Simulation summary

When Zr6RuIn2 (P-62m) is calculated with r2SCAN, the energy above hull is 47 meV/atom, the cohesive energy is 5.39 eV/atom, the states at Fermi level is 1.10 per eV per atom, the unenhanced Sommerfeld coefficient is 23.31 mJ/(mol K²) and the density is 7.38 g/cm³.
When TiMo3 (P4/mmm) is calculated with r2SCAN, the lowest optical phonon at the zone centre (negative if imaginary) is 188.0 cm⁻¹, the mean linear thermal expansion coefficient at 300 K is 6.148 10⁻⁶/K, the thermal expansion coefficient across the c axis at 300 K is 6.085 10⁻⁶/K, the thermal expansion coefficient along the c axis at 300 K is 6.274 10⁻⁶/K, the mean Grüneisen parameter at 300 K is 1.700 and the heat capacity at constant pressure at 300 K is 95.08 J/(mol K).
When Mn5Ir (Amm2) is calculated with r2SCAN, the energy above hull is 29 meV/atom, the cohesive energy is 4.09 eV/atom, the states at Fermi level is 0.72 per eV per atom, the unenhanced Sommerfeld coefficient is 10.20 mJ/(mol K²), the density is 9.10 g/cm³ and the formation energy with spin-orbit coupling is -0.213 eV/atom.
When ZrMn2 (P63/mmc) is calculated with r2SCAN, the energy above hull is 0.0 meV/atom, the cohesive energy is 4.22 eV/atom, the states at Fermi level is 0.49 per eV per atom, the unenhanced Sommerfeld coefficient is 3.48 mJ/(mol K²) and the density is 6.70 g/cm³.
When Rb2Ni2US4 (C2/m) is calculated with r2SCAN, the energy above hull is 31 meV/atom, the cohesive energy is 4.38 eV/atom, the states at Fermi level is 0.46 per eV per atom, the unenhanced Sommerfeld coefficient is 9.81 mJ/(mol K²), the density is 5.27 g/cm³ and the formation energy with spin-orbit coupling is -1.257 eV/atom.
In the lab, ZrSi2 (Cmcm) shows a heat capacity of 67.8 J/(mol K) (298 K). We ran r2SCAN on C49 zirconium disilicide (ZrSi2) and found that its heat capacity at constant pressure at 300 K is 66.9 J/(mol K), its specific heat at 300 K is 0.453 J/(g K) and its electrons part of heat capacity is 0.6 J/(mol K).
We ran r2SCAN on BaSr3Sn2 (Pmc21) and found that its isochoric heat capacity (50 K) is 92.4 J/(mol K), its isochoric heat capacity (100 K) is 130.8 J/(mol K), its isochoric heat capacity (200 K) is 144.6 J/(mol K), its isochoric heat capacity (298 K) is 147.0 J/(mol K), its isochoric heat capacity (600 K) is 148.8 J/(mol K) and its isochoric heat capacity (1000 K) is 149.4 J/(mol K).
When Ba3AlP3 (Cmce) is calculated with r²SCAN+rVV10, the vibrational entropy (50 K) is 39.2 J/(mol K), the vibrational entropy (100 K) is 100.1 J/(mol K), the vibrational entropy (200 K) is 193.2 J/(mol K), the vibrational entropy (298 K) is 256.2 J/(mol K), the vibrational entropy (600 K) is 373.1 J/(mol K) and the vibrational entropy (1000 K) is 461.3 J/(mol K).
When Ca2InGa (P4/mmm) is calculated with r2SCAN, the energy above hull is 32 meV/atom, the cohesive energy is 2.88 eV/atom, the states at Fermi level is 0.41 per eV per atom, the unenhanced Sommerfeld coefficient is 3.88 mJ/(mol K²) and the density is 4.19 g/cm³.
When Ru3Co2Rh3 (Pmm2) (+4.5% shear strain between [010] and [001]) is calculated with PBEsol+DMFT, the electronic heat capacity coefficient γ is 43.168 mJ/(mol K²).
We ran r2SCAN on Y2Ni4CuP3 (P-4m2) and found that its energy above hull is 45 meV/atom, its cohesive energy is 5.04 eV/atom, its states at Fermi level is 0.46 per eV per atom, its unenhanced Sommerfeld coefficient is 10.8 mJ/(mol K²) and its density is 6.70 g/cm³.
We ran r2SCAN on YScPd4Ga2 (P-6m2) and found that its energy above hull is 14 meV/atom, its cohesive energy is 4.67 eV/atom, its states at Fermi level is 0.55 per eV per atom, its unenhanced Sommerfeld coefficient is 10.40 mJ/(mol K²) and its density is 8.16 g/cm³.
When SrIr2As2 (I4/mmm) is calculated with PBEsol, the lowest optical phonon at the zone centre (negative if imaginary) is 90.07 cm⁻¹, the mean linear thermal expansion coefficient at 300 K is 9.299 10⁻⁶/K, the mean Grüneisen parameter at 300 K is 1.293, the heat capacity at constant pressure at 300 K is 121.85 J/(mol K) and the entropy at 298.15 K is 201.65 J/(mol K).
When Au8AlGe2 (Immm) is calculated with r2SCAN, the energy above hull is 102 meV/atom, the cohesive energy is 3.52 eV/atom, the states at Fermi level is 0.28 per eV per atom, the unenhanced Sommerfeld coefficient is 7.3 mJ/(mol K²), the density is 14.55 g/cm³ and the formation energy with spin-orbit coupling is -0.001 eV/atom.
As measured, Ta2O5 (phase not stated) has a standard entropy of 34.2 cal/(mol K) (298 K). When Ta2O5 (Pbam) is calculated with r2SCAN, the vibrational entropy (50 K) is 16.1 J/(mol K), the vibrational entropy (100 K) is 45.5 J/(mol K), the vibrational entropy (200 K) is 103.6 J/(mol K), the vibrational entropy (298 K) is 151.2 J/(mol K), the vibrational entropy (600 K) is 253.4 J/(mol K) and the vibrational entropy (1000 K) is 337.4 J/(mol K).
When NiIn2SnO6 (R3) is calculated with r²SCAN+U, the isochoric heat capacity (50 K) is 26 J/(mol K), the isochoric heat capacity (100 K) is 77 J/(mol K), the isochoric heat capacity (200 K) is 155 J/(mol K), the isochoric heat capacity (298 K) is 195 J/(mol K), the isochoric heat capacity (600 K) is 233 J/(mol K) and the isochoric heat capacity (1000 K) is 243 J/(mol K).
We ran r2SCAN on Fe3Pt12Cu (P4/mmm) and found that its energy above hull is 3 meV/atom, its cohesive energy is 5.64 eV/atom, its states at Fermi level is 0.71 per eV per atom, its unenhanced Sommerfeld coefficient is 26.7 mJ/(mol K²), its density is 18.26 g/cm³ and its formation energy with spin-orbit coupling is -0.240 eV/atom.
When La3MgPd2 (P4/mmm) is calculated with r2SCAN, the energy above hull is 90 meV/atom, the cohesive energy is 4.15 eV/atom, the states at Fermi level is 0.85 per eV per atom, the unenhanced Sommerfeld coefficient is 12.06 mJ/(mol K²) and the density is 6.68 g/cm³.
We ran r2SCAN on Zr2NiRuBi2 (I-42d) and found that its isochoric heat capacity (50 K) is 46.2 J/(mol K), its isochoric heat capacity (100 K) is 101.4 J/(mol K), its isochoric heat capacity (200 K) is 134.4 J/(mol K), its isochoric heat capacity (298 K) is 142.8 J/(mol K), its isochoric heat capacity (600 K) is 147.6 J/(mol K) and its isochoric heat capacity (1000 K) is 148.8 J/(mol K).
We ran PBEsol+DMFT on the (101) face of RbCo2Se2 (I4/mmm) (7.4 Å film) and found that its electronic heat capacity coefficient γ is 16.310 mJ/(mol K²).
We ran r2SCAN on Co3Pt (Pmm2) and found that its energy above hull is 71 meV/atom, its cohesive energy is 5.01 eV/atom, its states at Fermi level is 0.67 per eV per atom, its unenhanced Sommerfeld coefficient is 6.28 mJ/(mol K²), its density is 12.78 g/cm³ and its formation energy with spin-orbit coupling is -0.045 eV/atom.
We ran r2SCAN on Ba2HfRuO6 (Fm-3m) and found that its energy above hull is 10 meV/atom, its cohesive energy is 6.22 eV/atom, its states at Fermi level is 0.27 per eV per atom, its unenhanced Sommerfeld coefficient is 6.3 mJ/(mol K²), its density is 7.92 g/cm³ and its formation energy with spin-orbit coupling is -2.845 eV/atom.
We ran r2SCAN on RhPd3Pt4 (Immm) and found that its energy above hull is 64 meV/atom, its cohesive energy is 5.03 eV/atom, its states at Fermi level is 1.18 per eV per atom, its unenhanced Sommerfeld coefficient is 22.32 mJ/(mol K²), its density is 16.5 g/cm³ and its formation energy with spin-orbit coupling is 0.030 eV/atom.
When ScRuAl5 (P4/mmm) is calculated with r2SCAN, the energy above hull is 41 meV/atom, the cohesive energy is 4.60 eV/atom, the states at Fermi level is 0.35 per eV per atom, the unenhanced Sommerfeld coefficient is 5.74 mJ/(mol K²) and the density is 3.93 g/cm³.
When LaScPd2InGa (P2_1/m) is calculated with PBEsol+DMFT, the electronic heat capacity coefficient γ is 7.386 mJ/(mol K²).
We ran r2SCAN on ZrAuZn (P-62m) and found that its energy above hull is 9 meV/atom, its cohesive energy is 4.06 eV/atom, its states at Fermi level is 0.36 per eV per atom, its unenhanced Sommerfeld coefficient is 2.52 mJ/(mol K²), its density is 10.77 g/cm³ and its formation energy with spin-orbit coupling is -0.566 eV/atom.
When PdAg6Au2 (C2/m) is calculated with r2SCAN, the energy above hull is 45 meV/atom, the cohesive energy is 3.17 eV/atom, the states at Fermi level is 0.26 per eV per atom, the unenhanced Sommerfeld coefficient is 5.49 mJ/(mol K²), the density is 12.34 g/cm³ and the formation energy with spin-orbit coupling is -0.035 eV/atom.
We ran LDA on SrSnSe2 (R-3m) and found that its lowest optical phonon at the zone centre (negative if imaginary) is 63.17 cm⁻¹, its mean linear thermal expansion coefficient at 300 K is 16.30 10⁻⁶/K, its mean Grüneisen parameter at 300 K is 1.802, its heat capacity at constant pressure at 300 K is 100.00 J/(mol K) and its entropy at 298.15 K is 175.08 J/(mol K).
We ran r2SCAN on CuAg4S2 (R-3m) and found that its energy above hull is 96 meV/atom, its cohesive energy is 3.08 eV/atom, its states at Fermi level is 0.37 per eV per atom, its unenhanced Sommerfeld coefficient is 6.16 mJ/(mol K²) and its density is 7.26 g/cm³.
We ran PBEsol+DMFT on Ta4V2FeRu (P4/mmm) (2 + 2 superlattice) and found that its electronic heat capacity coefficient γ is 13.680 mJ/(mol K²).
When PdNi4S8 (F-43m) is calculated with PBEsol+DMFT, the electronic heat capacity coefficient γ is 12.73 mJ/(mol K²).
We ran PBEsol+DMFT on the (001) face of VB3 (C2/m) (5.5 Å film) and found that its electronic heat capacity coefficient γ is 1.812 mJ/(mol K²).